Cr4Tb3LaO12 (space group Pm) by r2SCAN+U (remark: 4f levels left out) -> energy above the convex hull 12 meV/atom, mass per unit volume 7.51 g cm⁻³, total magnetic moment without the 4f contribution 0.00 μB per formula unit